Calculated properties

| Formula | Symmetry | Functional | Result | experiment |
|---|---|---|---|---|
| AuBiOS | P2_1, No. 4 | r²SCAN | shear modulus 11.8 GPa; modulus of elasticity 30.3 GPa; lateral contraction ratio ν 0.28; mass per unit volume 8.76 g/cm3; bulk modulus (K) 22.2 GPa; universal anisotropy 8.0 | - |
| PtAg3F7 | Cm, No. 8 | r²SCAN | shear modulus 10.1 GPa; modulus of elasticity 28.2 GPa; lateral contraction ratio ν 0.40; mass per unit volume 6.80 g/cm3; bulk modulus (K) 47.3 GPa; universal anisotropy 2.4 | - |
| GaBe4Rh | F-43m, No. 216 | r²SCAN | shear modulus 134 GPa; modulus of elasticity 320 GPa | - |
| strontianite (strontium carbonate) | - | r²SCAN | shear modulus 33.1 GPa; modulus of elasticity 84.9 GPa; lateral contraction ratio ν 0.28; mass per unit volume 3.80 g/cm3; bulk modulus (K) 62.0 GPa; universal anisotropy 0.48 | shear modulus = 32 GPa (strontianite (aragonite type), single crystal, 298 K, from single-crystal stiffnesses, Brillouin spectroscopy), density = 3.7 g/cm³ (strontianite), bulk modulus = 58 GPa (strontianite, isothermal, pressure derivative assumed 4, DAC compression) |
| α-diniobium carbide | Pnma, No. 62 | r²SCAN | shear modulus 127 GPa; modulus of elasticity 323 GPa | - |
| BN (boron nitride) | P-6m2, No. 187 | r²SCAN | shear modulus 93 GPa; modulus of elasticity 225 GPa | BN (cubic, F-43m): shear modulus = 405 GPa (polycrystal, 298 K); BN (h-BN, P63/mmc): Young's modulus = 84 GPa (ceramic, 298 K) |
| CuAg2GeSe4 | I-42m, No. 121 | r2SCAN+rVV10 | shear modulus 15 GPa; modulus of elasticity 42 GPa | - |
| BiSn2Ba | Cm, No. 8 | r²SCAN | shear modulus 13 GPa; modulus of elasticity 34 GPa | - |
| Sn7Ru2Sr3 | Cmmm, No. 65 | r²SCAN | shear modulus 21.5 GPa; modulus of elasticity 57.7 GPa; lateral contraction ratio ν 0.34; mass per unit volume 6.71 g/cm3; bulk modulus (K) 60.8 GPa; universal anisotropy 0.48 | - |
| Na3Fe(SO4)3 | R-3 | r2SCAN+U | shear modulus 19.6 GPa; modulus of elasticity 51.4 GPa; lateral contraction ratio ν 0.31; mass per unit volume 2.91 g/cm3; bulk modulus (K) 44.8 GPa; universal anisotropy 1.0 | - |
| Ni2FeSe4 | C2/m | r²SCAN | shear modulus 34.7 GPa; modulus of elasticity 89.2 GPa; lateral contraction ratio ν 0.28; mass per unit volume 6.50 g/cm3; bulk modulus (K) 67.4 GPa; universal anisotropy 0.25 | - |
| MoV4Nb | F-43m, No. 216 | r²SCAN | shear modulus 74.0 GPa; modulus of elasticity 199 GPa; lateral contraction ratio ν 0.34; mass per unit volume 7.43 g/cm3; bulk modulus (K) 213 GPa; universal anisotropy 0.00 | - |